Simulation summary

Compound, Symmetry, Functional, Bulk modulus B [GPa], measured
3R-NbSe2, R3m, r2SCAN+rVV10, 45, NbSe2 (P63/mmc): bulk modulus = 41 GPa
TaRuRhAl, #119, DFT-PBEsol, 247, -